Computed values

PBEsol predicts that corundum-type Ta₂Mg₄O₉ has a volume of the unit cell (Z = 2) of 323.3 Å³ and a volume per atom of 10.78 Å³.
HSE06+D3 gives ZnGaNOF6 in P3 a volume of the unit cell of 136.5 Å³, a number of formula units Z of 1 and a volume per atom of 13.65 Å³.
r2SCAN gives Li₂Si₄O₉ in P-1, #2 a volume of the unit cell (30 atoms) of 369.0 Å³.
LDA predicts that AlGaPAs in Pmm2, #25 has a volume of the unit cell of 85.24 Å³ and a number of atoms in the cell of 4.
vdW-DF-cx predicts that NbS₂Cl₂ in C2/m, #12 has a volume of the unit cell (20 atoms) of 429.8 Å³.
r2SCAN gives Nb₃AsP₂ in Fdd2, #43 a volume of the unit cell (48 atoms) of 792.2 Å³ and a volume per atom of 16.50 Å³.
r2SCAN gives Ti3Re in Immm a volume of the unit cell (Z = 2) of 129.7 Å³ and a volume per atom of 16.21 Å³.
LDA predicts that HfTiTe6 in Pm has a volume of the unit cell of 210.1 Å³, a number of formula units Z of 1 and a volume per atom of 26.26 Å³.
HSEsol+SOC predicts that Ta3VC2Si2 in Pm has a volume of the unit cell of 102.9 Å³ and a number of formula units Z of 1.
r2SCAN predicts that Li₈Sb₂O₉ in P-1, #2 has a volume of the unit cell of 189.4 Å³, a number of atoms in the cell of 19 and a volume per atom of 9.970 Å³.
r2SCAN gives Al₃Ga₃PAs₅ in P3m1, #156 a volume of the unit cell of 270.1 Å³ and a number of formula units Z of 1.
PET-OMat-S (machine-learned potential) gives NbRuSr₂O₆ in P4/mmm, #123 a volume of the unit cell of 131.2 Å³ and a number of formula units Z of 1.
PBE gives Cu₉V₃Er₂P₇ in Pm, #6 a volume of the unit cell of 288.5 Å³ and a number of formula units Z of 1.
r2SCAN predicts that PbZnS₂O₈ in R-3, #148 has a volume of the unit cell (hexagonal axes, 36 atoms) of 430.2 Å³.
PBE gives VTiO₄ in Cmmm, #65 a volume of the unit cell of 124.2 Å³ and a number of formula units Z of 2.
PBEsol gives BaSrPt4GeSb3 in I212121 a volume of the unit cell (Z = 4) of 896.7 Å³.
PBE+D3(BJ) predicts that WSTe in P1, #1 has a volume of the unit cell of 257.5 Å³ and a number of atoms in the cell of 12.
PET-OMAD-S (machine-learned potential) gives bcc In a volume of the unit cell (2 atoms) of 51.67 Å³.
LDA gives Br in Cmce, #64 a volume of the unit cell of 219.8 Å³, a number of atoms in the cell of 8 and a volume per atom of 27.47 Å³.
PBEsol gives PbTi2SnO6 in Amm2 a volume of the unit cell of 260.1 Å³, a number of formula units Z of 2 and a volume per atom of 13.01 Å³.
r2SCAN gives LiSe in P6₃/mmc, #194 a volume of the unit cell (4 atoms) of 77.32 Å³.
r2SCAN+U gives Y₇GeVW₇O₃₂ in P1, #1 a volume of the unit cell of 592.8 Å³ and a number of formula units Z of 1.
r2SCAN gives VMnFe2 in P4/mmm a volume of the unit cell of 48.84 Å³ and a number of atoms in the cell of 4.
PBEsol predicts that Cs₄Sb₂O₅ in Cm, #8 has a volume of the unit cell of 586.2 Å³, a number of formula units Z of 2 and a volume per atom of 26.65 Å³.